Simulation summary

With r²SCAN, we obtain for K₂₄Ir₈O₃₃ (potassium iridium oxide) in Fmm2 (remark: the magnetic order is undecided) a net magnetic moment of 4.00 μB/formula unit.

Calculations on LaB4 in P4/mbm with r²SCAN yield a magnetic moment of 0.00 μB per formula unit.

Calculations on hexagonal La₂O₃ with r²SCAN+rVV10 yield a magnetic moment of 0.00 μB per formula unit.

With r²SCAN, we obtain for Li₁₃Zn₁₁N₁₂ (lithium zinc nitride) in Pmm2 a magnetic moment per formula unit of 0.00 μB.

Calculations on Fe5Ir7 in I-4m2 with r²SCAN yield a total magnetic moment of 0.00 μB per formula unit.

Calculations on Sc₂Ni₂Rh₄C (scandium nickel rhodium carbide) in I4/mmm with r²SCAN yield a net magnetic moment of 1.27 μB per formula unit.

Calculations on M'-YTaO4 in P2/c with r²SCAN yield a net moment of 0.00 μB/formula unit.

Calculations on RbLu₂TaO₆ (rubidium lutetium tantalum oxide) in P2₁ with r²SCAN+rVV10 yield a net magnetic moment of 0.00 μB per formula unit.

With PBE+U, we obtain for PbVOF₄ in Fdd2 (remark: another spin order may be lower) a total magnetic moment of 1.00 μB per formula unit.

Calculations on Sm6O6TeS2 in P-31m with r²SCAN (remark: another spin order may be lower) yield a total magnetic moment of 30.0 μB/formula unit.

Calculations on Sr₂MnNbO₆ (strontium manganese niobium oxide) in Fm-3m with r²SCAN+SOC (remark: another spin order may be lower) yield a total magnetization of 4.00 μB per formula unit.

With SOGGA, we obtain for MnPb₄ intermetallic in Fmmm (remark: not the ground state) a total magnetic moment of 0.00 μB per formula unit.

Calculations on InTiTe₂ (indium titanium telluride) in R3m with r²SCAN+rVV10 yield a total magnetization of 0.00 μB per formula unit.

With r²SCAN, we obtain for SnClF in Pnma a total spin moment of 0.00 μB/formula unit.

Calculations on Ag₂BiO₄ (silver bismuth oxide) in I4₁/a with PBE yield a magnetic moment of 0.00 μB/formula unit.

Calculations on Pt5Cu3Zn in P-3m1 with r²SCAN yield a total magnetization of 0.00 μB per formula unit.

Calculations on Co₂NiBeSi₄ (cobalt nickel beryllium silicide) in R-3m with r²SCAN yield a total magnetic moment of 0.00 μB/formula unit.

With r²SCAN, we obtain for TaIr₃Al₂ intermetallic in P4/mmm a magnetic moment of 0.00 μB/formula unit.

With r²SCAN+rVV10, we obtain for TlDyS2 in R-3m (remark: 4f moments left out) a net magnetic moment of 0.00 μB per formula unit.

Calculations on Cs₃MnO₄ (cesium manganese oxide) in Pnma with r²SCAN+U (remark: the magnetic order is undecided) yield a total magnetic moment of 0.00 μB/formula unit.

With r²SCAN, we obtain for Th₂WN₃ (thorium tungsten nitride) in Immm a magnetic moment per formula unit of 0.00 μB.

Calculations on Tl₃Al₅As₈ (thallium aluminum arsenide) in P-4 with r²SCAN+rVV10 yield a magnetic moment of 0.00 μB per formula unit.

Calculations on PbTa₂S₃ (lead tantalum sulfide) in P-3m1 with r²SCAN+rVV10 yield a net moment of 0.00 μB/formula unit.

Calculations on Li2S in P4/nmm with HSE06 yield a total spin moment of 0.00 μB/formula unit.

With r²SCAN, we obtain for Pt₆SnTe (platinum tin telluride) in I4mm a net moment of 0.00 μB/formula unit.

Calculations on LaRh₄Ge (lanthanum rhodium germanide) in P-6m2 with r²SCAN yield a net magnetic moment per f.u. of 0.00 μB.

Calculations on Sc₂TiO₅ (scandium titanium oxide) in P2₁/c with r²SCAN yield a magnetic moment per formula unit of 0.00 μB.

Calculations on CoFe intermetallic in R-3m with LDA yield a total magnetic moment of 3.12 μB/formula unit.

Calculations on L12 Fe3Ga in Pm-3m with HSE06 yield a total spin moment per formula unit of 8.10 μB.

With WC, we obtain for CoPt3 in P4/mmm a net moment of 2.78 μB/formula unit.

Calculations on Mg2MnH6 in I4/mmm with r²SCAN yield a magnetic moment of 1.00 μB per formula unit.

Calculations on β-Mg3As2 in P-3m1 with r²SCAN+rVV10 yield a total magnetic moment of 0.00 μB per formula unit.